Simulation summary

Task: estimate the r2SCAN meta-GGA result for hexagonal Ga3Hf3Pd2Pt in P-6.
Answer: cell volume 307.6 Å³ and number of formula units Z 2

Task: estimate the WC result for TaNbMoAu in F-43m.
Answer: cell volume 271.6 Å³ and number of atoms in the cell 16

Q: What does MACE-MPA-0 (machine-learned potential) give for tetragonal Ge4Se3SnTe2 in I4mm?
A: The cell volume (20 atoms) is 522.8 Å³ and the volume per atom is 26.14 Å³.

Q: What does SG4 give for Mg3Cd3La8Ge2 in I4/mmm?
A: The cell volume (32 atoms) is 904.0 Å³.

Q: What does PBEsol+SOC give for CdSnN2 in I-42d?
A: The cell volume (16 atoms) is 246.9 Å³ and the volume per atom is 15.43 Å³.

Task: estimate the rev-vdW-DF2 result for orthorhombic B2GaN2P in Fmm2.
Answer: cell volume (Z = 4) 285.6 Å³

Task: estimate the r2SCAN meta-GGA result for manganocolumbite (manganese(II) niobate).
Answer: cell volume 420.8 Å³ and number of atoms in the cell 36

Q: What does DFT (PBEsol) give for trigonal O6PSbSr in P312?
A: The cell volume (Z = 1) is 114.5 Å³.